Simulation summary

r2SCAN+rVV10 run on NaTl2YCl6 (space group P2_1/c) finished: field gradient Vzz (Na) = -0.116 ×10²¹ V/m², field gradient's asymmetry (Na) = 0.96, quadrupole coupling size (Na) = 0.292 MHz, highest NQR line (Na) = 0.167 MHz, field gradient Vzz (Tl) = -3.58 ×10²¹ V/m², field gradient's asymmetry (Tl) = 0.36
r²SCAN run on Y2AgCuO4 (space group P2/c) finished: energy of formation = -2.50 eV per atom